Calculated properties

When monoclinic In4Sc6S13 (C2/m) is calculated with r²SCAN, the ρ is 3.48 g/cm3 and the formation energy ΔEcp relative to the most competing phases is 39 meV atom⁻¹. When ScIrO4 (P2/c) is calculated with r²SCAN, the ρ is 7.35 g/cm3, the formation energy ΔEcp relative to the most competing phases is 74 meV atom⁻¹, the cohesive energy per atom is 5.76 eV atom⁻¹ and the density of states at the Fermi level is 0.21 per eV per atom. We ran r2SCAN+rVV10 on monoclinic Y2TiO7 (P21/m) and found that its ρ is 3.92 g/cm3, its formation energy ΔEcp relative to the most competing phases is 105 meV atom⁻¹ and its cohesive energy per atom is 6.30 eV atom⁻¹. When monoclinic GaPrCsPS2 (C2/m) is calculated with r2SCAN+rVV10, the ρ is 4.08 g/cm3.